Computed values

We ran DFT (r2SCAN) on Mg3 Pt1 (P63cm) and found that its unscreened plasma energy of the conduction electrons is 4.83 eV, its energy of the lowest plasmon mode is 13.43 eV, its −ε1/ε2 at 633 nm is 0.57, its solar absorptance of an opaque sample is 28 %, its visible light transmittance of a 10 nm film is 29 % and its width of the hyperbolic frequency range is 0.00 eV. We ran r2SCAN+rVV10 on Si2 Te3 (P-31m) and found that its unscreened plasma energy of the conduction electrons is 2.55 eV, its unscreened plasma energy (minimum over polarisation directions) is 1.88 eV, its energy of the lowest plasmon mode is 17.08 eV, its solar absorptance of an opaque sample is 61 %, its visible light transmittance of a 10 nm film is 31 % and its width of the hyperbolic frequency range is 0.00 eV.